| Compound | Symmetry | Case | Theory | Remark | Result |
|---|---|---|---|---|---|
| double perovskite WMnCa$_{2}$O$_{6}$ | - | - | r2SCAN+U | - | mass density 5.72 g cm⁻³; energy relative to competing phases -17 meV atom⁻¹ |
| BiCuS$_{2}$ (001) covered by Ba$_{2}$Bi$_{2}$O$_{5}$ (100) | - | - | r2SCAN+rVV10 with HSE06 band edges | - | barrier height for holes going from Ba$_{2}$Bi$_{2}$O$_{5}$ to BiCuS$_{2}$ -0.386 eV; barrier height for electrons going from BiCuS$_{2}$ to Ba$_{2}$Bi$_{2}$O$_{5}$ 1.14 eV |
| orthorhombic MgLi$_{2}$Br$_{4}$ | #65 | Mg-site Mn | r2SCAN with HSE06 band edges | - | 300 K emission peak width (FWHM) for capture of a CBM electron by the +1 charge state 0.53 eV |
| tetragonal Sn$_{4}$Au | #88 | (001) surface plane, outermost layer half a layer of Au, subsurface 2 Sn | DFT (r2SCAN) | - | Δz of surface Au (positive away from the slab center) -1.44 Å |
| amorphous Sn45Zn28Ga19In8 oxide | - | - | r2SCAN+rVV10 | a learned potential made the glass | high-frequency relative permittivity (ε$_{∞}$) 4.17; static dielectric constant κ 14.7 |
| ZrCu2Ga2 | I4/mmm | - | DFT (r2SCAN) | - | reflectance trough wavelength 460 nm; reflectivity at the dip 39 % |
| tetragonal In$_{4}$CoMg | #140 | - | DFT (r2SCAN) | - | nearest-neighbour bond length d(Mg–Co) 2.76 Å; nearest-neighbour bond length d(Co–In) 2.82 Å |
| CuAlS$_{2}$ (101) covered by InGaP$_{2}$ (112) [zincblende (110)], coincidence cell 2 | - | - | r2SCAN+rVV10 with HSE06 band edges | - | barrier height for holes going from InGaP$_{2}$ to CuAlS$_{2}$ 0.501 eV; barrier height for electrons going from CuAlS$_{2}$ to InGaP$_{2}$ -0.853 eV |
| AlB2-type YSi$_{2}$ (10$\bar{1}$1)/SrTa$_{2}$O$_{6}$ (100) interface | - | - | r2SCAN+rVV10 | this method failed a lab check: work of separation | W$_{sep}$ 0.93 J/m² |
| trigonal ZnCuF$_{6}$ | #163 | - | DFT (r2SCAN) | - | free-carrier plasma frequency 1.41 eV; Fermi-surface rms average of v$_{F}$ 1.82 ×10⁵ m/s; figure of merit ρ$_{0λ}$ 47.9 ×10⁻¹⁶ Ω m²; ħω_p,min 1.16 eV; ω$_{p}$,max 1.80 eV; ρλ along the most favorable axis 31.4 ×10⁻¹⁶ Ω m² |
| monoclinic HgBF$_{4}$Cl | #12 | - | r2SCAN+rVV10 | - | convex hull distance ΔE$_{hull}$ 7 meV atom⁻¹; atomisation energy per atom 3.99 eV/atom; mass density 4.77 g cm⁻³; ΔH$_{f}$ (incl. SOC) -2.283 eV/atom |
| orthorhombic Al$_{3}$Cu$_{2}$NiHfSc$_{2}$ | #38 | (010) surface plane, film thickness 6.0 Å | DFT (r2SCAN) | - | vacuum work function 3.50 eV |
| tetragonal Sn$_{4}$VTi | #140 | - | DFT (r2SCAN) | - | nearest-neighbour bond length d(Ti–V) 2.85 Å; nearest-neighbour bond length d(V–Sn) 2.87 Å |
| monoclinic TiGe$_{2}$O$_{6}$ | #15 | Ti-site Nb | hybrid DFT (HSE06) | - | ε(1+/0) − E$_{v}$ 4.24 eV; E$_{c}$ − ε(1+/0) 0.88 eV |
| Cs2RbCrCl6 | Fm-3m | - | r2SCAN+U+rVV10 | - | separation of the two highest valence bands in the VBM spin channel 0.00 eV |
| NiAs-type BiPt | - | - | DFT (r2SCAN) | - | shear modulus 31.9 GPa; Young's modulus E 87.8 GPa; Poisson's ratio 0.38; mass density 14.6 g cm⁻³; bulk modulus −V(∂P/∂V) 118 GPa; universal elastic anisotropy (A$_{U}$) 0.56 |
| hexagonal Si$_{3}$N$_{4}$ (0001)/CaF$_{2}$ (111) interface | - | - | r2SCAN+rVV10 | - | W$_{sep}$ 1.99 J/m²; shortest film–substrate distance 1.70 Å; potential step due to the interface dipole 2.20 eV |
| monoclinic PaLa$_{2}$Na$_{3}$Se$_{6}$ | #12 | - | r2SCAN+rVV10 | - | Pa-projected spin moment magnitude from a calculation with spin-orbit coupling 1.12 μB |
| cubic IrFe$_{4}$Hf | #216 | - | DFT (r2SCAN) | - | N(E$_{F}$) including spin-orbit coupling 0.68 per eV per atom; cohesive energy including spin-orbit coupling 5.40 eV/atom |
| triclinic C$_{16}$H$_{20}$N$_{10}$O$_{4}$S$_{2}$Zn | #2 | - | r2SCAN+rVV10 | - | average Bader charge of Zn 1.40 e; average Bader charge of C 0.53 e; average Bader charge of O -1.26 e; average Bader charge of N -1.15 e; average Bader charge of H 0.32 e; average Bader charge of S 0.13 e |
| triclinic C$_{17}$H$_{15}$NO$_{3}$ | #2 | - | r2SCAN+rVV10 | - | cell volume per atom 9.2 Å³/atom |
| monoclinic MnB$_{2}$O$_{4}$ | #15 | at T = 300 K | r2SCAN+U | - | frequency at 50% cumulative lattice thermal conductivity 110 cm^-1; frequency at 90% cumulative lattice thermal conductivity 515 cm^-1 |
| cubic SnTiBa$_{2}$O$_{6}$ | #225 | Sn-site Fe | hybrid DFT (HSE06) | further charges may be stable | ε(3+/2+) − E$_{v}$ 0.52 eV; E$_{c}$ − ε(3+/2+) 3.96 eV; ε(2+/1+) − E$_{v}$ 0.64 eV; E$_{c}$ − ε(2+/1+) 3.84 eV; ε(1+/0) − E$_{v}$ 0.75 eV; E$_{c}$ − ε(1+/0) 3.74 eV |
| orthorhombic In$_{5}$P$_{3}$S$_{3}$ | #25 | - | hybrid DFT (HSE06) | - | clamped-ion dielectric permittivity ε(∞) 6.85; index of refraction (n) 2.62; linear birefringence 0.050; reflectance in the transparent region below the gap 0.200; electronic part of the polarisability (α$_{el}$) 45.5 Å³ per formula unit |